PbF2 (space group Amm2); DFT (r2SCAN); volume of the conventional unit cell (Z = 6) 285.3 Å³; volume per atom 15.85 Å³
Mg2Ti5C2N5 (space group Immm); DFT (r2SCAN); unit-cell volume (28 atoms) 272.7 Å³
La2CoNi (space group R3m); DFT (PBE); cell volume (hexagonal axes, 12 atoms) 311.4 Å³; volume per atom 25.95 Å³
Ga2PAs (space group P21/m); DFT (PBEsol); unit-cell volume 172.4 Å³; number of atoms in the cell 8
FeRh4ZnAl2 (space group P4/mmm); DFT (r2SCAN); volume of the conventional unit cell 105.9 Å³; number of formula units Z 1
27R-SiC; CHGNet 0.3.0 (machine-learned potential); volume of the unit cell (hexagonal axes) 566.8 Å³; number of formula units Z 27; volume per atom 10.50 Å³
CaSe3 (space group Cmcm); r2SCAN+rVV10; volume of the unit cell 422.6 Å³; number of atoms in the cell 16
Au4Ag4Ge (space group I4/mmm); OFR2; volume of the conventional unit cell (18 atoms) 306.1 Å³; volume per atom 17.01 Å³
HgPb2Cl4 (space group C2/m); rev-vdW-DF2; unit cell volume (Z = 2) 511.6 Å³
Dy2MnPdO6 (space group P21/c); r2SCANh; unit cell volume 227.2 Å³; number of atoms in the cell 20
SnSiP2 (space group I-42d); PET-MAD-S 1.6 (machine-learned potential); cell volume 345.9 Å³; number of atoms in the cell 16
Ta4FeIr3 (space group I4/mmm); hybrid DFT (HSE06); volume of the unit cell 246.3 Å³; number of atoms in the cell 16
Ir3Rh (space group I4/mmm); DFT (PBEsol); volume of the unit cell (Z = 2) 111.2 Å³; volume per atom 13.91 Å³
TiW2ZrSi4 (space group Pmm2); PET-MAD-S 1.6 (machine-learned potential) (remark: doubtful: it relaxed to a cell whose proportions differ from the given one's by over 8%); conventional cell volume 128.9 Å³; number of formula units Z 1
RbAu3Si (space group R3m); optB88-vdW; unit cell volume (hexagonal axes) 356.5 Å³; number of formula units Z 3
BaAlGaSe4 (space group Ama2); PET-OMat-S (machine-learned potential); unit cell volume (Z = 4) 847.4 Å³; volume per atom 30.26 Å³